First-principles data

Formula, Symmetry, Method, Result
MgZn₂Se₃, No. 156, BEEF-vdW, unit cell volume (6 atoms) 150.6 Å³
Au₃Cu₂, No. 164, EAM (force field), cell volume 79.72 Å³; number of atoms in the cell 5
rock-salt scandium monoantimonide, No. 225, LDA, cell volume V 189.1 Å³; number of atoms in the cell 8; volume per atom 23.64 Å³
C6H7IO3, P1, rVV10, cell volume 180.6 Å³; number of formula units Z 1
La2Ir2Ag, Immm, r2SCAN, conventional cell volume (10 atoms) 227.9 Å³
CdZn₂Te₃, No. 36, r2SCAN, cell volume V (Z = 4) 737.3 Å³
rock-salt lanthanum monosulphide, -, PBE, volume of the unit cell (Z = 4) 204.8 Å³
BaCl₂ (barium dichloride), No. 166, r2SCAN+rVV10, "unit cell volume (hexagonal axes, 27 atoms) 1117 Å³"